Simulation summary

LaGa$_{x}$In$_{1-x}$O$_{3}$ (x = 0.75)/PbHf$_{x}$Ti$_{1-x}$O$_{3}$ (x = 0.75) heterostructure grown on GdScO$_{3}$(001) / a dielectric-dependent hybrid + SOC (remark: this method failed a lab check: barrier for electrons) / CBM of PbHf$_{0.75}$Ti$_{0.25}$O$_{3}$ relative to LaGa$_{0.75}$In$_{0.25}$O$_{3}$: -1.783 eV